formula  symmetry  case  method  remark  result  measured
Nb14PtGa  #65  -  r²SCAN  metallic, and in good metals electrons carry most of the heat  bulk modulus divided by modulus of rigidity 3.91; longitudinal speed of sound 5.15 km s⁻¹; S-wave velocity VS 2.25 km s⁻¹; average acoustic velocity 2.54 km s⁻¹; θD 291 K; lower limit of lattice thermal conductivity 0.79 W/(m K)  -
RhCu3  #25  -  WC  -  electronic DOS in a window of about ±0.2 eV centered on the Fermi energy 0.696 states/eV per atom  -
Tl(0001) on LiF(001) (rock salt structure)  -  -  r²SCAN+rVV10  -  vertical distance across the interface 3.27 angstrom  -
scandium(III) selenide  #62  -  DD-r²SCANH with spin-orbit coupling  -  calculated E_gap 1.74 eV  Sc2Se3 (Fddd): band gap 2.13 eV
zinc-blende gallium(III) phosphide  -  Te_P-H_i associate  HSE  shallow levels aren't counted  minimum stable defect charge q 0 e  -
NaCrSnSe4  Pm  -  r²SCAN+rVV10 shifted to the HSE06 gap  -  calculated absorption onset relative to the band gap 0.67 eV; direct absorption onset at α = 10 μm⁻¹ 2.36 eV; linear absorption coefficient (direct transitions, 589 nm) 6.1 per μm; ideal PCE at 0.5 μm absorber thickness (direct transitions only) 15.3 %  -
LaScMnGe2  #119  -  r²SCAN  -  intraband plasma frequency 1.13 eV; rms Fermi velocity ⟨v_F²⟩^(1/2) 2.97 ×10⁵ m/s; product of resistivity and mean free path 122 ×10⁻¹⁶ Ω m²; lowest plasma frequency ωp 0.86 eV; largest principal value of ωp 1.25 eV; ρ0λ along the best axis 103 ×10⁻¹⁶ Ω m²  -
(0001) Mn3Nb6O11 surface  #164  -  r²SCAN  -  γ_surf 1.20 J/m²  -
RhPd  #141  -  HSE  -  electronic DOS in a window of about ±0.2 eV centered on the Fermi energy 1.022 states/eV per atom; Fermi-surface average of vF 4.045 10⁵ m/s  -
CaPdAuGa  R3m  -  PET-OMAD-S (machine-learned potential)  -  lowest zone-center optical phonon frequency (negative if imaginary) 69.81 1/cm  -
2H-BaNiO3  P63/mmc  O 1s core level  HSE  -  binding energy relative to the valence band maximum 526.24 eV  -
wurtzite-stannite CZGS  #31  neutral V_Zn defect, in the zinc-rich limit  r²SCAN  -  formation enthalpy 2.03 eV  -